With PET-MAD-S 1.6+D3(BJ) (machine-learned potential), we obtain for InS in P-6m2 a volume of the conventional unit cell (8 atoms) of 209.8 Å³ and a volume per atom of 26.22 Å³.

With PET-OMat-S (machine-learned potential), we obtain for Ba2Pd3As3 in Immm a volume of the conventional unit cell (Z = 4) of 745.0 Å³.

With GAM, we obtain for MgHg2ZnSe4 in R3m a volume of the conventional unit cell (hexagonal axes, 24 atoms) of 705.3 Å³.

With PET-OMAD-S (machine-learned potential), we obtain for La4RhAg2In in R-3m a volume of the conventional unit cell (hexagonal axes, Z = 3) of 625.8 Å³.